{"compound": "stannite Cu2CdGeTe4", "system": "holes", "method": "HSE06 + SOC", "maximum power factor divided by relaxation time at 600 K with a Seebeck coefficient magnitude of at least 100 μV/K [×10¹⁰ W/(m K² s)]": 14, "maximum power factor divided by relaxation time at 900 K with a Seebeck coefficient magnitude of at least 100 μV/K [×10¹⁰ W/(m K² s)]": 30}
{"compound": "Ag2HgGeSe3S", "space_group": "Cm, no. 8", "system": "mobile electrons", "method": "r2SCAN + SOC", "remark": "The undoped crystal's own electrons and holes change the coefficient by 10 μV/K or more up to 10¹⁸ per cm³ at 600 K and up to 10¹⁹ at 900 K, and the second set's often at heavier doping and lower temperature too. Those values hang on the gap, and on giving electrons and holes the same relaxation time. r2SCAN usually makes a gap too narrow. HSE06 gives these bands a gap of 0.82 eV", "maximum power factor divided by relaxation time at 600 K with a Seebeck coefficient magnitude of at least 100 μV/K [×10¹⁰ W/(m K² s)]": 3.4, "maximum power factor divided by relaxation time at 900 K with a Seebeck coefficient magnitude of at least 100 μV/K [×10¹⁰ W/(m K² s)]": 8.4}
{"compound": "TiCoBi", "space_group": "F-43m", "system": "electrons", "method": "HSE06 + SOC", "maximum power factor per unit relaxation time (PF/τ) at room temperature [×10¹⁰ W/(m K² s)]": 16, "maximum power factor per unit relaxation time (PF/τ) at 600 K [×10¹⁰ W/(m K² s)]": 43, "maximum power factor per unit relaxation time (PF/τ) at 900 K [×10¹⁰ W/(m K² s)]": 71}
{"compound": "Sr2ScO3F", "space_group": "P4/nmm, no. 129", "system": "holes", "method": "HSE06 + SOC", "maximum power factor per unit relaxation time (PF/τ) at room temperature [×10¹⁰ W/(m K² s)]": 8.8, "maximum power factor per unit relaxation time (PF/τ) at 600 K [×10¹⁰ W/(m K² s)]": 19, "maximum power factor per unit relaxation time (PF/τ) at 900 K [×10¹⁰ W/(m K² s)]": 41}
{"compound": "SrZrSiO5", "space_group": "C2/c", "system": "electrons", "method": "r2SCAN + SOC", "maximum power factor per unit relaxation time (PF/τ) at room temperature [×10¹⁰ W/(m K² s)]": 5.5, "maximum power factor per unit relaxation time (PF/τ) at 600 K [×10¹⁰ W/(m K² s)]": 15, "maximum power factor per unit relaxation time (PF/τ) at 900 K [×10¹⁰ W/(m K² s)]": 22}
{"compound": "MoO3", "space_group": "Cmcm", "system": "holes", "method": "r2SCAN + SOC", "remark": "The undoped crystal's own electrons and holes change the coefficient by 10 μV/K or more up to 10¹⁸ per cm³ at 300 K, up to 10²⁰ at 600 K and up to 10²⁰ at 900 K, and the second set's often at heavier doping and lower temperature too. Those values, of which some even have their sign reversed, hang on the gap, and on giving electrons and holes the same relaxation time. r2SCAN usually makes a gap too narrow. HSE06 gives these bands a gap of 1.10 eV", "maximum power factor per unit relaxation time (PF/τ) at room temperature [×10¹⁰ W/(m K² s)]": 17, "maximum power factor per unit relaxation time (PF/τ) at 600 K [×10¹⁰ W/(m K² s)]": 34, "maximum power factor per unit relaxation time (PF/τ) at 900 K [×10¹⁰ W/(m K² s)]": 48}
{"compound": "MgZnSnF6", "space_group": "P312, no. 149", "system": "holes", "method": "HSE06 + SOC", "maximum power factor per unit relaxation time (PF/τ) at room temperature [×10¹⁰ W/(m K² s)]": 8.6, "maximum power factor per unit relaxation time (PF/τ) at 600 K [×10¹⁰ W/(m K² s)]": 24, "maximum power factor per unit relaxation time (PF/τ) at 900 K [×10¹⁰ W/(m K² s)]": 38}
{"compound": "MgGaAlTe3Se", "space_group": "P1, no. 1", "system": "holes", "method": "r2SCAN + SOC", "maximum power factor per unit relaxation time (PF/τ) at room temperature [×10¹⁰ W/(m K² s)]": 12, "maximum power factor per unit relaxation time (PF/τ) at 600 K [×10¹⁰ W/(m K² s)]": 29, "maximum power factor per unit relaxation time (PF/τ) at 900 K [×10¹⁰ W/(m K² s)]": 39}
{"compound": "SrCa2BN3", "space_group": "P4/mmm, no. 123", "system": "holes", "method": "r2SCAN + SOC", "remark": "The undoped crystal's own electrons and holes change the coefficient by 10 μV/K or more up to 10¹⁹ per cm³ at 600 K and up to 10¹⁹ at 900 K, and the second set's often at heavier doping and lower temperature too. Those values, of which some even have their sign reversed, hang on the gap, and on giving electrons and holes the same relaxation time. r2SCAN usually makes a gap too narrow. HSE06 gives these bands a gap of 0.87 eV", "maximum power factor per unit relaxation time (PF/τ) at room temperature [×10¹⁰ W/(m K² s)]": 11, "maximum power factor per unit relaxation time (PF/τ) at 600 K [×10¹⁰ W/(m K² s)]": 25, "maximum power factor per unit relaxation time (PF/τ) at 900 K [×10¹⁰ W/(m K² s)]": 37}
{"compound": "NbFeSb half-Heusler", "system": "holes", "method": "HSE06 + SOC", "maximum power factor per unit relaxation time (PF/τ) at room temperature [×10¹⁰ W/(m K² s)]": 32, "maximum power factor per unit relaxation time (PF/τ) at 600 K [×10¹⁰ W/(m K² s)]": 84, "maximum power factor per unit relaxation time (PF/τ) at 900 K [×10¹⁰ W/(m K² s)]": 130}
{"compound": "ZrGeTeSe3", "space_group": "Cmc2_1, no. 36", "system": "mobile electrons", "method": "HSE06 + SOC", "maximum power factor divided by relaxation time at room temperature with a Seebeck coefficient magnitude of at least 100 μV/K [×10¹⁰ W/(m K² s)]": 7.8}
{"compound": "1:2 ordered perovskite Ba3ZnTa2O9", "system": "holes", "method": "r2SCAN + SOC", "maximum power factor per unit relaxation time (PF/τ) at room temperature [×10¹⁰ W/(m K² s)]": 55, "maximum power factor per unit relaxation time (PF/τ) at 600 K [×10¹⁰ W/(m K² s)]": 79, "maximum power factor per unit relaxation time (PF/τ) at 900 K [×10¹⁰ W/(m K² s)]": 81}